Simulation summary

ZrCr3Ge2 (space group P63/mmc); r²SCAN; ε″ (interband, 0.5 eV): 27; ε″ (interband, 0.75 eV): 27; ε″ (interband, 1 eV): 35; ε″ (interband, 1.25 eV): 32; ε″ (interband, 1.5 eV): 28; ε″ (interband, 2 eV): 25